Calculated properties

r2SCAN shifted to the HSE06 gap run on orthorhombic calcium molybdenum nitride (Ca₃MoN₄) (space group Pnma) finished: n (E ∥ a, λ = 589 nm) = 2.62, b-axis refractive index at 589 nm = 2.57, RI at 589 nm (along c) = 2.62
r2SCAN shifted to the HSE06 gap run on SmAgS2 (space group P43212) finished: n(E ⊥ c) at 589 nm = 2.68, RI at 589 nm (along c) = 2.64
r2SCAN+rVV10 shifted to the HSE06 gap run on triclinic C₁₄H₈Cl₅O₃PS (space group P1̄) finished: n at 589 nm along the indicatrix axis 45° from the crystallographic c axis = 1.64, n at 589 nm along the indicatrix axis 46° from the crystallographic c axis = 1.83, RI at 589 nm (vibration direction 28° from b) = 1.96
r2SCAN+U shifted to the HSE06 gap run on monoclinic NiSbBO₅ (space group C2/c) finished: n at 589 nm along the indicatrix axis 12° from the crystallographic c axis = 1.87, b-axis refractive index at 589 nm = 1.96, n(589 nm) at 37° from the a axis = 1.96